GaN (gallium nitride); Stillinger-Weber (force field); unit-cell volume 45.93 Å³; number of formula units Z 2
Ag2CuGeTe4 in I-42m; PET-OMat-S (machine-learned potential); unit-cell volume 481.3 Å³; number of atoms in the cell 16; volume per atom 30.08 Å³
Co2Sb2Ta in P-3m1, no. 164; MS0; unit-cell volume 100.2 Å³; number of atoms in the cell 5
Mo5TiV6 in Cmmm, no. 65; r²SCAN+rVV10; unit-cell volume 343.2 Å³; number of formula units Z 2; volume per atom 14.30 Å³